Computed values

At the DD-r2SCANH level, C4H11NO2 (P21/c) shows a calculated minimum direct band gap of 9.184 eV.